DFT results

Crystal, measured, Theory, Diffusion Monte Carlo cohesive energy [eV per atom]
β-NaFeO2-type MgSiN2, -, diffusion Monte Carlo on cohesion (with LDA's fixed nodes), 5.351
X2-Sc2SiO5, -, diffusion Monte Carlo on cohesion (with LDA's fixed nodes), 6.868
LiF, "cohesive energy 204 kcal/mol, or 4.42 eV per atom (six-coordinate structure)", diffusion Monte Carlo on cohesion (with LDA's fixed nodes), 4.45